DFT results

Q: What does DFT (r2SCAN) give for La16TbIr15O48 in P-1?
A: The G is 55 GPa and the Young's modulus of elasticity is 150 GPa.

Task: estimate the mBEEF result for NbVO5 in P-1 (remark: doubtful: it includes the strain energy of another functional's geometry).
Answer: energy relative to the composition-weighted average of Nb2O5 and V2O5 in their C2/m forms 23.17 meV atom⁻¹

Task: estimate the DFT (r2SCAN) result for Hf4Ni15Sn in P4/mmm.
Answer: unscreened Drude plasma energy 2.12 eV, minimum unscreened ħω_p over polarizations 1.50 eV, lowest volume plasmon energy Ep 15.76 eV, solar absorptance of an opaque sample 40 %, daylight transmittance of a 10 nm film 13 % and width of the hyperbolic region 0.00 eV

Q: What does DFT (r2SCAN) give for Sr2H3F in Pn-3m?
A: The longitudinal sound velocity vl (polycrystalline) is 5.077 km/s, the aggregate shear-wave velocity VS is 2.990 km/s and the θD^el is 387.4 K.

Task: estimate the DFT (r2SCAN) result for Ni4ZnAl3 in Pmmm.
Answer: bulk elastic modulus 174 GPa

Q: What does hybrid DFT (HSE06) give for CoCu5 in Cmmm?
A: The density of states within about 0.2 eV of the Fermi energy is 0.250 states/eV per atom, the spin polarization ratio near the Fermi energy is -7.84 % and the largest single-site spin moment (m_max) is 2.000 μ_B.

Task: estimate the DFT (r2SCAN) result for Ti3AlC4 in Pm-3m.
Answer: G 155 GPa, Young's modulus of elasticity 385 GPa, Poisson's coefficient ν 0.24, volumetric mass density 4.52 g/cc, K 246 GPa and universal anisotropy factor AU 0.05

Q: What does hybrid DFT (HSE06) give for Na4InRh3O8 in R-3m?
A: The calculated Eg is 3.18 eV.

Task: estimate the DFT (r2SCAN) result for Eu2Te4O11 in C2/c.
Answer: local magnetic moment on Eu 5.97 μ_B

Task: estimate the DFT (r2SCAN) result for Nd2MnIr4As3 in P-4m2.
Answer: volume 18.1 A^3/atom

Task: estimate the DFT (r2SCAN) result for La2RhIrGa in P4/nmm.
Answer: 400–700 nm absorption cross section per volume of a sphere in water in the small-particle limit 14 μm²/μm³ and 700–1350 nm absorption cross section per volume of a sphere in water in the small-particle limit 4.1 μm²/μm³

Q: What does DFT (r2SCAN) give for Sc10Al3Sb3 in P-62m?
A: The avg. Bader vol. (Sc) is 14.5 Å^3, the avg. Bader vol. (Al) is 34.0 Å^3 and the avg. Bader vol. (Sb) is 36.9 Å^3.